Computed values

[DFT-r2SCAN] Os3Sc2Si3Zr (Amm2, no. 38): bulk resistivity times mean free path along the axis where the product is largest = 85.9 ×10⁻¹⁶ Ω m², spin polarization of the current = 10 %
[DFT-r2SCAN] Al2Ga3Sc3 (Cmcm, no. 63): bulk resistivity times mean free path along the axis where the product is largest = 24.0 ×10⁻¹⁶ Ω m²
[DFT-r2SCAN] As2RhTi6 (P-62m, no. 189): bulk resistivity times mean free path along the axis where the product is largest = 29.7 ×10⁻¹⁶ Ω m²
[DFT-r2SCAN] PdPtZr6 (I4/mmm, no. 139): bulk resistivity times mean free path along the axis where the product is largest = 21.2 ×10⁻¹⁶ Ω m²
[DFT-r2SCAN] SrCa2Mg3 (P4/mmm): bulk resistivity times mean free path along the axis where the product is largest = 13.7 ×10⁻¹⁶ Ω m²
[DFT-r2SCAN] AuMgSn2Sr (I-4m2, no. 119): bulk resistivity times mean free path along the axis where the product is largest = 28.0 ×10⁻¹⁶ Ω m²
[DFT-r2SCAN] La2Co3 (Immm): bulk resistivity times mean free path along the axis where the product is largest = 33.5 ×10⁻¹⁶ Ω m²
[DFT-r2SCAN] MoTi2 (I4/mmm, no. 139): bulk resistivity times mean free path along the axis where the product is largest = 14.5 ×10⁻¹⁶ Ω m², spin polarization of the current = 18 %
[DFT-r2SCAN] Ba3In4Pd4 (Immm, no. 71): bulk resistivity times mean free path along the axis where the product is largest = 39.7 ×10⁻¹⁶ Ω m²
[DFT-r2SCAN] AlN3Sc4 (P6_3/mmc, no. 194): bulk resistivity times mean free path along the axis where the product is largest = 186 ×10⁻¹⁶ Ω m²
[DFT-r2SCAN] CS3V3 (P2_1/m, no. 11): bulk resistivity times mean free path along the axis where the product is largest = 428 ×10⁻¹⁶ Ω m²
[DFT-r2SCAN] Hf2CuC (Cmcm): bulk resistivity times mean free path along the axis where the product is largest = 22.1 ×10⁻¹⁶ Ω m²